DFT results

BaBr2F8 [I-4]
functional: r2SCAN
c_v at 298 K: 0.537 J/(g K)

LuIn₂Al [P4/mmm]
functional: HSE06
lowest Γ-point phonon frequency excluding acoustic modes (imaginary reported as negative): 91.61 cm^-1

Pb₂CrUO₆ [C2/m]
functional: r2SCAN+U
net magnetization: 0.00 μB/atom

Rb₂VF₄ [I4/mmm], -1% isotropic strain within the (001) plane
functional: PBEsol
net magnetization: 0.00 μB/atom

Zn₂GaV₃O₈ [R3̄], 300 K
functional: r2SCAN+U
κ_L along a: 23 W/(m·K)
b-axis lattice thermal conductivity: 23 W/(m·K)
LTC along the c-axis: 24 W/(m·K)

CoSnF₄ [P1̄]
functional: HSE06
theoretical minimum direct energy gap: 4.41 eV
theoretical E_g^SOC: 4.40 eV

AlVSbO₆ [P4₂nm]
functional: r2SCAN+U
remark: without LO-TO splitting
top zone-centre optical mode: 814 cm^-1

Hg₂PCl₂ [C2/m]
functional: r2SCAN+rVV10
remark: doubtful: it includes the strain energy of another functional's geometry
formation energy: -0.60 eV per atom

RbMnBr₃ [P6₃cm]
functional: r2SCAN+U+rVV10
ratio of bulk modulus to shear modulus: 2.89
longitudinal sound velocity: 2.60 km s⁻¹
transverse wave speed c_T: 1.26 km s⁻¹
mean acoustic wave velocity: 1.42 km s⁻¹
Debye temperature: 135 K
theoretical minimum κ_L: 0.29 W/(m·K)

TcBe₈Al₃ [P3m1]
functional: r2SCAN
PDOS(E_F) of technetium 4d orbitals per eV per atom of Tc: 0.71
PDOS(E_F) of aluminum 3p orbitals per eV per atom of Al: 0.089

AgScSe2 [P-3m1], holes
functional: HSE06 + spin-orbit coupling
maximum S²σ/τ at 300 K: 26 ×10¹⁰ W/(m K² s)
maximum S²σ/τ at 600 K: 64 ×10¹⁰ W/(m K² s)
maximum S²σ/τ at 900 K: 100 ×10¹⁰ W/(m K² s)

C11H9Cl2NO6 [P-1]
functional: r2SCAN+rVV10 shifted to the HSE06 gap
n_∞: 1.90
ε_∞: 3.61
refractive index n (λ = 589 nm): 2.08
birefringence Δn at long wavelengths: 0.578
birefringence at 589 nm: 0.676
direct absorption onset at α = 1 μm⁻¹: 2.31 eV

ZnThN₂ [R3̄m]
functional: r2SCAN
V_zz(Zn): -21.3 ×10²¹ V/m²
quadrupole asymmetry parameter for zinc: 0.00
Zn NQCC (absolute value): 62.8 MHz
highest NQR transition frequency for Zn: 18.8 MHz
V_zz(Th): 60.0 ×10²¹ V/m²
quadrupole asymmetry parameter for thorium: 0.00

Ca₃Ni₄P₄ [Immm]
functional: r2SCAN
CIE L*: 72
CIE a*: -1
CIELAB b*: 8
chroma (C*_ab): 8

CuP15 [P21/c], no spin
functional: r2SCAN
mass density: 2.48 g/cm³
crystal binding energy relative to isolated atoms: 3.46 eV per atom

Hf₄MoPd [P4/mmm]
functional: r2SCAN
plasma energy ħω_p: 4.31 eV
root mean square (RMS) electron velocity on the Fermi surface: 3.45 ×10⁵ m/s
resistivity–mean free path product (ρλ): 9.90 ×10⁻¹⁶ Ω m²
min. plasma freq.: 3.44 eV
ħω_p (max): 4.69 eV
ρλ along the most favorable axis: 8.23 ×10⁻¹⁶ Ω m²